1. C12H4Cl4S4 (P21/c): r2SCAN+rVV10 shifted to the HSE06 gap long-wavelength refractive index 2.02, ε_∞ 4.10, refractive index at 589 nm 2.11, long-wavelength birefringence 0.416, Δn(589 nm) 0.489, reciprocal dispersive power 15